DFT results

| crystal | space group | method | ΔE_f [eV per atom] |
|---|---|---|---|
| hexagonal HfSTe | P63mc, #186 | SCAN+rVV10 | -1.33 |
| tetragonal Ga2TeSe2 | I41md, #109 | rev-vdW-DF2 | -0.47 |